PBE+U predicts that rhombohedral Sr₄MnRe₂O₁₂ (R3m, No. 160) has a conventional cell volume (hexagonal axes, 57 atoms) of 795.7 Å³ and a volume per atom of 13.96 Å³.

RPBE predicts that KAg2SbS3 (P-1) has a conventional cell volume (28 atoms) of 782.9 Å³ and a volume per atom of 27.96 Å³.

PET-OMAD-S (machine-learned potential) predicts that orthorhombic Pb₃SnSe₄ (Cmmm, No. 65) has a conventional cell volume of 446.8 Å³, a number of atoms in the cell of 16 and a volume per atom of 27.93 Å³.

DFT (PBEsol) gives Sn2Si3 (Imm2) a conventional cell volume of 504.9 Å³ and a number of formula units Z of 4.

DFT (PBEsol) gives cubic Sc₃As₄ (I4̄3d, No. 220) a conventional cell volume (Z = 4) of 526.2 Å³.

DFT (r2SCAN) gives monoclinic UNp₂TaN₄ (P2/m, No. 10) a conventional cell volume (8 atoms) of 107.8 Å³ and a volume per atom of 13.47 Å³.

DFT (PBEsol) predicts that Ag3Pd5 (Imm2) has a conventional cell volume (16 atoms) of 244.3 Å³.

r²SCAN+D3(BJ)-ATM predicts that orthorhombic Ag₂Cu₄BiAsSe₈ (Amm2, No. 38) has a conventional cell volume (Z = 2) of 753.7 Å³.